[DFT-HSE06] MnCu3LiS4 (P-43m, cubic): computed band gap in one spin channel = 3.38 eV
[DFT-HSE06] 6H-BaCrO3 (P63/mmc): computed band gap in one spin channel = 3.15 eV
[DFT-HSE06] FeAg2K3Cl9 (C2/m, monoclinic): computed band gap in one spin channel = 1.82 eV
[DFT-HSE06] AmYN2 (R-3m, rhombohedral): computed band gap in one spin channel = 1.92 eV
[DFT-HSE06] U3NaCs4O12 (Im-3m, cubic): computed band gap in one spin channel = 4.08 eV
[DFT-HSE06] PaLi6O6 (R-3m, rhombohedral): computed band gap in one spin channel = 5.66 eV
[DFT-HSE06] PtCrO4 (I41md): computed band gap in one spin channel = 2.62 eV
[DFT-HSE06] Sr3FeGe2O9 (P-3m1): computed band gap in one spin channel = 3.04 eV
[DFT-HSE06] Li4Cu3AcF12 (Im-3): computed band gap in one spin channel = 6.86 eV
[DFT-HSE06] FeNiY2O6 (P21/c, monoclinic): computed band gap in one spin channel = 3.72 eV
[DFT-HSE06] CaNiTiP3O12 (R3c, rhombohedral): computed band gap in one spin channel = 4.26 eV
[DFT-HSE06] Mn8Ca6Sr2O21 (P1, triclinic): computed band gap in one spin channel = 3.57 eV
[DFT-HSE06] Na5C3N6 (Im-3m, cubic): computed band gap in one spin channel = 4.93 eV
[DFT-HSE06] EuCeOS2 (P4/nmm, tetragonal): computed band gap in one spin channel = 2.72 eV
[DFT-HSE06] MnCuTe2 (P-4m2, tetragonal): computed band gap in one spin channel = 2.66 eV
[DFT-HSE06] tetragonal Ni2La3O7: computed band gap in one spin channel = 3.84 eV
[DFT-HSE06] Ag7AuF12 (Immm): computed band gap in one spin channel = 1.50 eV
[DFT-HSE06] A-site-ordered perovskite Ru4Cu3NdO12 (remark: 4f levels left out): computed band gap in one spin channel = 2.70 eV
[DFT-HSE06] MnCuSe2 (P-4m2, tetragonal): computed band gap in one spin channel = 3.19 eV
[DFT-HSE06] cubic perovskite FeSrO3 (Pm-3m, cubic): computed band gap in one spin channel = 1.85 eV
[DFT-HSE06] Am2KCl6 (P-31m, trigonal): computed band gap in one spin channel = 6.94 eV
[DFT-HSE06] Y2MnFeCl2 (P3m1): computed band gap in one spin channel = 0.54 eV
[DFT-HSE06] PuFeZn2H8 (P-3m1): computed band gap in one spin channel = 3.37 eV
[DFT-HSE06] Am5CeN6 (C2/m, monoclinic): computed band gap in one spin channel = 1.71 eV